First-principles data

Hf2CoPt in Cmcm / DFT-r2SCAN / hull distance 50 meV/atom / atomisation energy per atom 6.55 eV/atom / D(E_F) 0.42 per eV per atom / band value of the electronic specific heat coefficient 3.96 mJ/(mol K²) / ρ 14.51 g/cm3 / E_form (SOC) -0.772 eV/atom
Ta2WCr in P4/mmm / DFT-r2SCAN / hull distance 77 meV/atom / atomisation energy per atom 6.82 eV/atom / D(E_F) 0.78 per eV per atom / band value of the electronic specific heat coefficient 7.36 mJ/(mol K²) / ρ 15.63 g/cm3 / E_form (SOC) 0.015 eV/atom
Co25Si9 in P-3 / DFT-r2SCAN / hull distance 38 meV/atom / atomisation energy per atom 4.93 eV/atom / D(E_F) 0.78 per eV per atom / band value of the electronic specific heat coefficient 62.9 mJ/(mol K²) / ρ 7.87 g/cm3
HfTiMoCo in P4mm / DFT-r2SCAN / hull distance 88 meV/atom / atomisation energy per atom 5.53 eV/atom / D(E_F) 0.80 per eV per atom / band value of the electronic specific heat coefficient 7.56 mJ/(mol K²) / ρ 10.01 g/cm3 / E_form (SOC) -0.187 eV/atom
MnNiCu2 in P4/mmm / DFT-r2SCAN / hull distance 58 meV/atom / atomisation energy per atom 4.01 eV/atom / D(E_F) 0.24 per eV per atom / band value of the electronic specific heat coefficient 2.24 mJ/(mol K²) / ρ 8.41 g/cm3
TiMnFe2 in P4/mmm / DFT-r2SCAN / hull distance 124 meV/atom / atomisation energy per atom 4.35 eV/atom / D(E_F) 0.92 per eV per atom / band value of the electronic specific heat coefficient 8.68 mJ/(mol K²) / ρ 6.75 g/cm3
Sc2Pd8As in P4/mmm / DFT-r2SCAN / hull distance 0.0 meV/atom / atomisation energy per atom 4.77 eV/atom / D(E_F) 0.21 per eV per atom / band value of the electronic specific heat coefficient 5.5 mJ/(mol K²) / ρ 9.67 g/cm3
TiTa2P in Cmcm / DFT-r2SCAN / hull distance 44 meV/atom / atomisation energy per atom 6.72 eV/atom / D(E_F) 0.48 per eV per atom / band value of the electronic specific heat coefficient 4.48 mJ/(mol K²) / ρ 11.29 g/cm3 / E_form (SOC) -0.732 eV/atom
Cs2Au2NpTe4 in C2/m / r2SCAN+rVV10 / hull distance 27 meV/atom / atomisation energy per atom 3.59 eV/atom / D(E_F) 0.29 per eV per atom / band value of the electronic specific heat coefficient 6.12 mJ/(mol K²) / ρ 7.08 g/cm3
ScPd8In2 in C2/m / DFT-r2SCAN / hull distance 61 meV/atom / atomisation energy per atom 4.38 eV/atom / D(E_F) 0.43 per eV per atom / band value of the electronic specific heat coefficient 11.1 mJ/(mol K²) / ρ 10.55 g/cm3
CaLa2Pt9 in R-3m / DFT-r2SCAN / hull distance 55 meV/atom / atomisation energy per atom 6.01 eV/atom / D(E_F) 0.72 per eV per atom / band value of the electronic specific heat coefficient 20.4 mJ/(mol K²) / ρ 15.01 g/cm3 / E_form (SOC) -0.895 eV/atom
CaYPd4 in F-43m / DFT-r2SCAN / hull distance 54 meV/atom / atomisation energy per atom 4.53 eV/atom / D(E_F) 0.60 per eV per atom / band value of the electronic specific heat coefficient 8.46 mJ/(mol K²) / ρ 8.21 g/cm3
Ti4PdCu in P4/mmm / DFT-r2SCAN / hull distance 9 meV/atom / atomisation energy per atom 4.73 eV/atom / D(E_F) 0.43 per eV per atom / band value of the electronic specific heat coefficient 6.12 mJ/(mol K²) / ρ 6.41 g/cm3
CsCr2SnO8 in C2/m / r2SCAN+U / hull distance 79 meV/atom / D(E_F) 0.24 per eV per atom / band value of the electronic specific heat coefficient 6.8 mJ/(mol K²) / ρ 3.83 g/cm3 / E_form (SOC) -1.842 eV/atom
RuPt2 in Cmcm / DFT-r2SCAN / hull distance 43 meV/atom / atomisation energy per atom 5.87 eV/atom / D(E_F) 1.14 per eV per atom / band value of the electronic specific heat coefficient 8.07 mJ/(mol K²) / ρ 18.45 g/cm3 / E_form (SOC) 0.018 eV/atom
Pa2S3 in Pnma / DFT-r2SCAN / hull distance 0.0 meV/atom / atomisation energy per atom 6.22 eV/atom / D(E_F) 0.52 per eV per atom / band value of the electronic specific heat coefficient 6.15 mJ/(mol K²) / ρ 8.59 g/cm3 / E_form (SOC) -1.906 eV/atom